{"compound": "a-HfO2 gate dielectric on 4H-SiC(0001)", "method": "r2SCAN with hybrid band edges", "remark": "a learned potential made the glass; this method failed its lab check", "E_v(semiconductor) - E_v(insulator) [eV]": 2.10, "internal photoemission threshold [eV]": 3.93, "experiment": "the interface of SiC with HfO2 (amorphous): valence band offset = 1.74 eV (in size, film, approximate)"}